Computed values

Rb₂TlZrOF₅ in I4mm by DFT (r2SCAN) → mn* parallel to the (001) plane 1.4 m0, effective electron mass in the c direction 3.7 m0